Computed values

cadmoselite (cadmium selenide), at 2 GPa
functional: DFT-PBEsol
relative change in volume ΔV/V0: -3.463 %

lead titanate in P4mm, at 4 GPa
functional: DFT-PBEsol
relative change in volume ΔV/V0: -4.522 %